First-principles data

formula	symmetry	theory	volumetric cohesive energy E_coh/V calculated with diffusion QMC [eV/Å³]
B4C	Cm	derived from r2SCAN and from diffusion Monte Carlo on cohesion (with LDA's fixed nodes)	0.900